First-principles data

| formula | space group | system | functional | remark | result |
|---|---|---|---|---|---|
| Co2Sn7Sr3 | Cmmm | - | r²SCAN | metallic, and in good metals electrons carry most of the heat | bulk over shear modulus 2.04; longitudinal sound speed 3.74 km/s; transverse sound speed 2.04 km/s; mean sound speed 2.27 km/s; Debye temperature 229 K; minimum lattice thermal conductivity 0.50 W/(m K) |
| CLa2S | R-3m | - | r²SCAN | - | wavelength (dip in reflectance) 510 nm; reflectance (dip in reflectance) 22 % |
| Al3Ga2Hf3Ni | P-62m | - | r²SCAN | - | elastic constant (C11) 224 GPa; elastic constant (C12) 82.7 GPa; elastic constant (C13) 97.1 GPa; elastic constant (C33) 229 GPa; elastic constant (C44) 120 GPa |
| Cu2GeSTe3Zn | Cm | -2.4% equibiaxial strain in (001) | MACE-MPA-0 (machine-learned potential) | - | energy relative to the unstrained cell 5.304 meV/atom; mean in-plane stress, positive in tension -1.368 GPa |
| ordered TaW0.2Mo0.8 | P4/mmm | - | r²SCAN | - | plasma frequency 7.24 eV; rms Fermi velocity 7.47 ×10⁵ m/s; resistivity times mean free path 7.87 ×10⁻¹⁶ Ω m²; lowest plasma frequency 6.03 eV; highest plasma frequency 7.77 eV; resistivity times mean free path along best axis 6.86 ×10⁻¹⁶ Ω m² |
| CsF2H | R-3m | - | PBEsol | - | volume 22.9 Å³/atom |
| cubic Ti3InN(110)/tetragonal Hf3Si2(110) interface | - | - | r2SCAN+rVV10 | - | work of separation 4.34 J/m²; shortest distance across 2.52 Å; contact potential -0.95 eV |
| Ge(001)–Sc3In interface | - | - | r²SCAN | - | interface energy -1.69 J/m² |
| Ag5BaGa2(010) | Immm | slab thickness = 11.3 Å | r²SCAN | doubtful | density of states within about 0.2 eV of the Fermi level 0.517 states/eV per atom |
| ordered Mg0.8Zn0.2Ag | P4/mmm | - | PET-OMat-S (machine-learned potential) | - | shear modulus (Hill average) 27.21 GPa; Young's modulus (Hill average) 71.78 GPa; elastic constant C11 81.28 GPa; elastic constant C12 58.88 GPa; elastic constant C13 58.22 GPa; elastic constant C33 81.22 GPa |
| O4SbV | I41md | - | r2SCAN+U and HSE06 | - | strongest infrared line 620 cm-1; strongest infrared line's intensity 1662 km/mol; total infrared intensity 5314 km/mol; highest polar longitudinal frequency 789 cm-1 |
| K2VMnF6 | Fm-3m | - | PBEsol | - | Poisson's ratio (Hill average) 0.336; longitudinal speed of sound in a polycrystal 5.645 km/s; transverse speed of sound in a polycrystal 2.809 km/s; elastic Debye temperature 387.5 K |
| AgInMg2Se4 | Cm | terbium on the silver site | HSE06 | further charges may be stable; 4f levels left out | transition level above valence band (+2/+1) 1.05 eV; transition level below conduction band (+2/+1) 0.11 eV; transition level above valence band (+1/0) 1.13 eV; transition level below conduction band (+1/0) 0.03 eV |
| Ti2CrNiRh2Al2 | P-4m2 | - | r2SCAN with spin–orbit coupling | - | spin magnetisation 0.12 T |
| amorphous Ge21As18Te47Se14 | - | - | r2SCAN+rVV10 | a learned potential made the glass; its conductivities tend to be high | Cahill-Pohl minimum thermal conductivity at 300 K 0.26 W/(m K); Cahill-Pohl minimum thermal conductivity at high temperature 0.26 W/(m K); longitudinal speed of sound 2.29 km/s; transverse speed of sound 1.26 km/s |
| CoLaSb2 | P4/nmm | - | r²SCAN | - | states at Fermi level with spin-orbit coupling 0.41 per eV per atom |